[DFT (r2SCAN)] tetragonal ordered Cd₀.₅Zn₀.₅I₂ [I4₁cd, No. 110]: volume of the unit cell = 4043 Å³, number of atoms in the cell = 96, volume per atom = 42.11 Å³
[SevenNet-l3i5 (machine-learned potential)] tetragonal Ni₂MnGa [I4/mmm, No. 139]: volume of the unit cell (8 atoms) = 97.20 Å³, volume per atom = 12.15 Å³
[vdW-DF] WMoGeSi3 [Amm2]: volume of the unit cell = 176.2 Å³, number of formula units Z = 2
[r²SCAN+U] monoclinic Co₃(C₂O₄)(SeO₃)₂ [C2/m, No. 12]: volume of the unit cell (Z = 2) = 418.2 Å³
[DFT (PBEsol)] monoclinic In₂ScB₂N₅ [Cm, No. 8]: volume of the unit cell (20 atoms) = 211.1 Å³
[DFT (r2SCAN)] rhombohedral Mg₂Hf₇O₁₆ [R-3, No. 148]: volume of the unit cell (hexagonal axes, Z = 3) = 875.3 Å³
[DFT (PBEsol)] orthorhombic LaSnO₂Br [Fmm2, No. 42]: volume of the unit cell (Z = 12) = 1150 Å³, volume per atom = 19.17 Å³
[DFT (r2SCAN)] tetragonal YNi₄P₂ [P4₂/mnm, No. 136]: volume of the unit cell = 178.2 Å³, number of formula units Z = 2, volume per atom = 12.73 Å³